Computed values

LiTaO2 in P63/mmc, F on O's site / r2SCAN with HSE06 band edges (remark: further charges may be stable) / zero-phonon line (ZPL) for hole capture at q = 0 1.39 eV / Franck–Condon relaxation energy on hole trapping by the 0 charge state 0.86 eV / average phonon energy ⟨ħω⟩ for hole trapping at a defect of charge 0 43 meV / lower bound on the electron–phonon coupling strength (Huang–Rhys S) for hole capture at defect charge 0 19.7 / crossing-point barrier for nonradiative multiphonon hole capture by the center in charge state 0 0.08 eV